CaMg(AsO4)F (space group C2/c) by r²SCAN -> position of the strongest Raman peak 844 cm^-1, area percentage of the strongest Raman peak 40, Raman efficiency of the strongest peak 97 ×10⁻⁹ per cm per sr, total Raman scattering efficiency S 240 ×10⁻⁹ per cm per sr, average ion-clamped dielectric constant 2.81
Lu₄Hf₃O₁₂ (space group P1̄, No. 2) by r²SCAN -> position of the strongest Raman peak 457 cm^-1, area percentage of the strongest Raman peak 10, Raman efficiency of the strongest peak 27 ×10⁻⁹ per cm per sr, total Raman scattering efficiency S 280 ×10⁻⁹ per cm per sr, average ion-clamped dielectric constant 4.15